{"formula": "WMn5", "sg": "F-43m, cubic", "xc": "r2SCAN", "free-carrier plasma frequency [eV]": 2.54, "square root of the mean-square Fermi velocity [×10⁵ m/s]": 2.16, "bulk resistivity × electron mean free path [×10⁻¹⁶ Ω m²]": 17.4}
{"formula": "HoAgSn", "sg": "P63mc, hexagonal", "xc": "r2SCAN", "free-carrier plasma frequency [eV]": 1.96, "square root of the mean-square Fermi velocity [×10⁵ m/s]": 5.37, "bulk resistivity × electron mean free path [×10⁻¹⁶ Ω m²]": 74.9, "plasma frequency along the direction where it is lowest [eV]": 1.35, "max. plasma freq. [eV]": 2.21, "resistivity–mean free path product along the best axis [×10⁻¹⁶ Ω m²]": 61.4}
{"formula": "Zr6N", "sg": "P-31m, trigonal", "xc": "r2SCAN", "free-carrier plasma frequency [eV]": 2.46, "square root of the mean-square Fermi velocity [×10⁵ m/s]": 2.36, "bulk resistivity × electron mean free path [×10⁻¹⁶ Ω m²]": 21.4, "plasma frequency along the direction where it is lowest [eV]": 2.34, "max. plasma freq. [eV]": 2.69, "resistivity–mean free path product along the best axis [×10⁻¹⁶ Ω m²]": 16.9}
{"formula": "Pd2PtGa", "sg": "P4/mbm, tetragonal", "xc": "r2SCAN", "free-carrier plasma frequency [eV]": 4.38, "square root of the mean-square Fermi velocity [×10⁵ m/s]": 4.13, "bulk resistivity × electron mean free path [×10⁻¹⁶ Ω m²]": 11.7, "plasma frequency along the direction where it is lowest [eV]": 4.36, "max. plasma freq. [eV]": 4.40, "resistivity–mean free path product along the best axis [×10⁻¹⁶ Ω m²]": 11.6}
{"formula": "LaY5In3", "sg": "P63/mcm, hexagonal", "xc": "r2SCAN", "free-carrier plasma frequency [eV]": 1.96, "square root of the mean-square Fermi velocity [×10⁵ m/s]": 2.40, "bulk resistivity × electron mean free path [×10⁻¹⁶ Ω m²]": 34.2, "plasma frequency along the direction where it is lowest [eV]": 1.67, "max. plasma freq. [eV]": 2.43, "resistivity–mean free path product along the best axis [×10⁻¹⁶ Ω m²]": 22.6}
{"formula": "LaPtCuGe2", "sg": "I-4m2, tetragonal", "xc": "r2SCAN", "free-carrier plasma frequency [eV]": 5.20, "square root of the mean-square Fermi velocity [×10⁵ m/s]": 7.36, "bulk resistivity × electron mean free path [×10⁻¹⁶ Ω m²]": 13.8, "plasma frequency along the direction where it is lowest [eV]": 4.61, "max. plasma freq. [eV]": 6.21, "resistivity–mean free path product along the best axis [×10⁻¹⁶ Ω m²]": 10.1}
{"formula": "TaW2Mo8", "sg": "C2/m", "xc": "r2SCAN", "free-carrier plasma frequency [eV]": 6.63, "square root of the mean-square Fermi velocity [×10⁵ m/s]": 7.77, "bulk resistivity × electron mean free path [×10⁻¹⁶ Ω m²]": 9.18, "plasma frequency along the direction where it is lowest [eV]": 6.29, "max. plasma freq. [eV]": 6.98, "resistivity–mean free path product along the best axis [×10⁻¹⁶ Ω m²]": 8.65}
{"formula": "ZrGa2", "sg": "Imma, orthorhombic", "xc": "r2SCAN", "free-carrier plasma frequency [eV]": 2.74, "square root of the mean-square Fermi velocity [×10⁵ m/s]": 5.80, "bulk resistivity × electron mean free path [×10⁻¹⁶ Ω m²]": 41.4, "plasma frequency along the direction where it is lowest [eV]": 2.58, "max. plasma freq. [eV]": 2.84, "resistivity–mean free path product along the best axis [×10⁻¹⁶ Ω m²]": 37.0}
{"formula": "La3RhSb", "sg": "Pnma, orthorhombic", "xc": "r²SCAN+rVV10", "free-carrier plasma frequency [eV]": 1.67, "square root of the mean-square Fermi velocity [×10⁵ m/s]": 1.99, "bulk resistivity × electron mean free path [×10⁻¹⁶ Ω m²]": 37.2, "plasma frequency along the direction where it is lowest [eV]": 1.45, "max. plasma freq. [eV]": 1.96, "resistivity–mean free path product along the best axis [×10⁻¹⁶ Ω m²]": 27.0}
{"formula": "LaGeI", "sg": "P-3m1, trigonal", "xc": "r²SCAN+rVV10", "free-carrier plasma frequency [eV]": 2.76, "square root of the mean-square Fermi velocity [×10⁵ m/s]": 4.91, "bulk resistivity × electron mean free path [×10⁻¹⁶ Ω m²]": 35.7, "plasma frequency along the direction where it is lowest [eV]": 0.39, "max. plasma freq. [eV]": 3.37, "resistivity–mean free path product along the best axis [×10⁻¹⁶ Ω m²]": 24.0}
{"formula": "SrZrSb2", "sg": "R3m, rhombohedral", "xc": "r²SCAN+rVV10", "free-carrier plasma frequency [eV]": 2.48, "square root of the mean-square Fermi velocity [×10⁵ m/s]": 5.43, "bulk resistivity × electron mean free path [×10⁻¹⁶ Ω m²]": 45.4, "plasma frequency along the direction where it is lowest [eV]": 2.03, "max. plasma freq. [eV]": 2.67, "resistivity–mean free path product along the best axis [×10⁻¹⁶ Ω m²]": 39.9}
{"formula": "SrPtAl2Ge", "sg": "I4mm", "xc": "r2SCAN", "free-carrier plasma frequency [eV]": 4.60, "square root of the mean-square Fermi velocity [×10⁵ m/s]": 7.52, "bulk resistivity × electron mean free path [×10⁻¹⁶ Ω m²]": 18.1, "plasma frequency along the direction where it is lowest [eV]": 3.72, "max. plasma freq. [eV]": 4.99, "resistivity–mean free path product along the best axis [×10⁻¹⁶ Ω m²]": 15.8}
{"formula": "YMg9Zn3", "sg": "C2/m, monoclinic", "xc": "r2SCAN", "free-carrier plasma frequency [eV]": 4.65, "square root of the mean-square Fermi velocity [×10⁵ m/s]": 7.50, "bulk resistivity × electron mean free path [×10⁻¹⁶ Ω m²]": 18.0, "plasma frequency along the direction where it is lowest [eV]": 4.00, "max. plasma freq. [eV]": 5.63, "resistivity–mean free path product along the best axis [×10⁻¹⁶ Ω m²]": 13.1}
{"formula": "La2AlSn", "sg": "P21/m, monoclinic", "xc": "r2SCAN", "free-carrier plasma frequency [eV]": 2.38, "square root of the mean-square Fermi velocity [×10⁵ m/s]": 4.05, "bulk resistivity × electron mean free path [×10⁻¹⁶ Ω m²]": 37.0, "plasma frequency along the direction where it is lowest [eV]": 1.53, "max. plasma freq. [eV]": 3.37, "resistivity–mean free path product along the best axis [×10⁻¹⁶ Ω m²]": 18.7}
{"formula": "Ti4NiRh3", "sg": "P4/mmm, tetragonal", "xc": "r2SCAN", "free-carrier plasma frequency [eV]": 4.67, "square root of the mean-square Fermi velocity [×10⁵ m/s]": 3.22, "bulk resistivity × electron mean free path [×10⁻¹⁶ Ω m²]": 7.88, "plasma frequency along the direction where it is lowest [eV]": 4.56, "max. plasma freq. [eV]": 4.87, "resistivity–mean free path product along the best axis [×10⁻¹⁶ Ω m²]": 7.55}
{"formula": "VZnAl2", "sg": "P4/mmm, tetragonal", "xc": "r2SCAN", "free-carrier plasma frequency [eV]": 3.70, "square root of the mean-square Fermi velocity [×10⁵ m/s]": 4.72, "bulk resistivity × electron mean free path [×10⁻¹⁶ Ω m²]": 18.3, "plasma frequency along the direction where it is lowest [eV]": 3.44, "max. plasma freq. [eV]": 3.82, "resistivity–mean free path product along the best axis [×10⁻¹⁶ Ω m²]": 16.6}
{"formula": "CsVSe3", "sg": "C2221, orthorhombic", "xc": "r²SCAN+rVV10", "free-carrier plasma frequency [eV]": 1.48, "square root of the mean-square Fermi velocity [×10⁵ m/s]": 3.09, "bulk resistivity × electron mean free path [×10⁻¹⁶ Ω m²]": 75.3, "plasma frequency along the direction where it is lowest [eV]": 0.62, "max. plasma freq. [eV]": 2.35, "resistivity–mean free path product along the best axis [×10⁻¹⁶ Ω m²]": 32.3}
{"formula": "Pd2AgSb2", "sg": "C2/m, monoclinic", "xc": "r2SCAN", "free-carrier plasma frequency [eV]": 4.93, "square root of the mean-square Fermi velocity [×10⁵ m/s]": 7.48, "bulk resistivity × electron mean free path [×10⁻¹⁶ Ω m²]": 16.3, "plasma frequency along the direction where it is lowest [eV]": 4.15, "max. plasma freq. [eV]": 5.43, "resistivity–mean free path product along the best axis [×10⁻¹⁶ Ω m²]": 14.3}
{"formula": "Ba3TaP4", "sg": "Pnma, orthorhombic", "xc": "r²SCAN+rVV10", "free-carrier plasma frequency [eV]": 1.45, "square root of the mean-square Fermi velocity [×10⁵ m/s]": 4.45, "bulk resistivity × electron mean free path [×10⁻¹⁶ Ω m²]": 110, "plasma frequency along the direction where it is lowest [eV]": 0.20, "max. plasma freq. [eV]": 2.49, "resistivity–mean free path product along the best axis [×10⁻¹⁶ Ω m²]": 37.8}
{"formula": "Zr2Ta4Ga3C3", "sg": "C2/c", "xc": "r2SCAN", "free-carrier plasma frequency [eV]": 2.94, "square root of the mean-square Fermi velocity [×10⁵ m/s]": 4.20, "bulk resistivity × electron mean free path [×10⁻¹⁶ Ω m²]": 25.6, "plasma frequency along the direction where it is lowest [eV]": 2.07, "max. plasma freq. [eV]": 3.39, "resistivity–mean free path product along the best axis [×10⁻¹⁶ Ω m²]": 20.4}
{"formula": "CaCu5P2", "sg": "Immm, orthorhombic", "xc": "r2SCAN", "free-carrier plasma frequency [eV]": 4.70, "square root of the mean-square Fermi velocity [×10⁵ m/s]": 6.51, "bulk resistivity × electron mean free path [×10⁻¹⁶ Ω m²]": 15.0, "plasma frequency along the direction where it is lowest [eV]": 4.50, "max. plasma freq. [eV]": 5.01, "resistivity–mean free path product along the best axis [×10⁻¹⁶ Ω m²]": 13.5}
{"formula": "V6Mn5Ge", "sg": "Immm, orthorhombic", "xc": "r2SCAN", "free-carrier plasma frequency [eV]": 3.53, "square root of the mean-square Fermi velocity [×10⁵ m/s]": 3.06, "bulk resistivity × electron mean free path [×10⁻¹⁶ Ω m²]": 14.4, "plasma frequency along the direction where it is lowest [eV]": 2.89, "max. plasma freq. [eV]": 3.99, "resistivity–mean free path product along the best axis [×10⁻¹⁶ Ω m²]": 11.8}
{"formula": "CaCuZn", "sg": "Imm2, orthorhombic", "xc": "r2SCAN", "free-carrier plasma frequency [eV]": 4.87, "square root of the mean-square Fermi velocity [×10⁵ m/s]": 6.04, "bulk resistivity × electron mean free path [×10⁻¹⁶ Ω m²]": 13.5, "plasma frequency along the direction where it is lowest [eV]": 4.11, "max. plasma freq. [eV]": 6.07, "resistivity–mean free path product along the best axis [×10⁻¹⁶ Ω m²]": 9.13}
{"formula": "LaIrPdSn2", "sg": "P4/nmm, tetragonal", "xc": "r2SCAN", "free-carrier plasma frequency [eV]": 4.20, "square root of the mean-square Fermi velocity [×10⁵ m/s]": 5.68, "bulk resistivity × electron mean free path [×10⁻¹⁶ Ω m²]": 16.7, "plasma frequency along the direction where it is lowest [eV]": 3.84, "max. plasma freq. [eV]": 4.37, "resistivity–mean free path product along the best axis [×10⁻¹⁶ Ω m²]": 15.0}
{"formula": "La5Cu2Zn", "sg": "I4/mcm", "xc": "r2SCAN", "free-carrier plasma frequency [eV]": 2.26, "square root of the mean-square Fermi velocity [×10⁵ m/s]": 2.37, "bulk resistivity × electron mean free path [×10⁻¹⁶ Ω m²]": 25.1, "plasma frequency along the direction where it is lowest [eV]": 2.21, "max. plasma freq. [eV]": 2.36, "resistivity–mean free path product along the best axis [×10⁻¹⁶ Ω m²]": 24.5}
{"formula": "ScIrSi", "sg": "Pnma", "xc": "r2SCAN", "free-carrier plasma frequency [eV]": 1.91, "square root of the mean-square Fermi velocity [×10⁵ m/s]": 2.93, "bulk resistivity × electron mean free path [×10⁻¹⁶ Ω m²]": 41.3, "plasma frequency along the direction where it is lowest [eV]": 1.50, "max. plasma freq. [eV]": 2.10, "resistivity–mean free path product along the best axis [×10⁻¹⁶ Ω m²]": 35.0}
{"formula": "Ca12Zn6Sn", "sg": "Im-3, cubic", "xc": "r2SCAN", "free-carrier plasma frequency [eV]": 2.21, "square root of the mean-square Fermi velocity [×10⁵ m/s]": 3.37, "bulk resistivity × electron mean free path [×10⁻¹⁶ Ω m²]": 36.8}
{"formula": "Sr3Pd8Bi", "sg": "R3m, rhombohedral", "xc": "r2SCAN", "free-carrier plasma frequency [eV]": 2.34, "square root of the mean-square Fermi velocity [×10⁵ m/s]": 2.70, "bulk resistivity × electron mean free path [×10⁻¹⁶ Ω m²]": 26.1, "plasma frequency along the direction where it is lowest [eV]": 1.82, "max. plasma freq. [eV]": 2.57, "resistivity–mean free path product along the best axis [×10⁻¹⁶ Ω m²]": 22.2}
{"formula": "CoCu", "sg": "P3m1, trigonal", "xc": "r2SCAN", "free-carrier plasma frequency [eV]": 6.75, "square root of the mean-square Fermi velocity [×10⁵ m/s]": 6.23, "bulk resistivity × electron mean free path [×10⁻¹⁶ Ω m²]": 8.27, "plasma frequency along the direction where it is lowest [eV]": 5.79, "max. plasma freq. [eV]": 7.18, "resistivity–mean free path product along the best axis [×10⁻¹⁶ Ω m²]": 6.87}
{"formula": "La6Sb5Se", "sg": "C2/m, monoclinic", "xc": "r²SCAN+rVV10", "free-carrier plasma frequency [eV]": 2.59, "square root of the mean-square Fermi velocity [×10⁵ m/s]": 6.09, "bulk resistivity × electron mean free path [×10⁻¹⁶ Ω m²]": 45.3, "plasma frequency along the direction where it is lowest [eV]": 2.53, "max. plasma freq. [eV]": 2.69, "resistivity–mean free path product along the best axis [×10⁻¹⁶ Ω m²]": 41.9}
{"formula": "BaCu2Sb2", "sg": "P4/nmm, tetragonal", "xc": "r2SCAN", "free-carrier plasma frequency [eV]": 4.51, "square root of the mean-square Fermi velocity [×10⁵ m/s]": 7.79, "bulk resistivity × electron mean free path [×10⁻¹⁶ Ω m²]": 19.9, "plasma frequency along the direction where it is lowest [eV]": 2.29, "max. plasma freq. [eV]": 5.29, "resistivity–mean free path product along the best axis [×10⁻¹⁶ Ω m²]": 14.9}
{"formula": "Ti3Ag", "sg": "P4/nmm", "xc": "r2SCAN", "free-carrier plasma frequency [eV]": 3.60, "square root of the mean-square Fermi velocity [×10⁵ m/s]": 2.93, "bulk resistivity × electron mean free path [×10⁻¹⁶ Ω m²]": 12.3, "plasma frequency along the direction where it is lowest [eV]": 2.83, "max. plasma freq. [eV]": 3.93, "resistivity–mean free path product along the best axis [×10⁻¹⁶ Ω m²]": 10.3}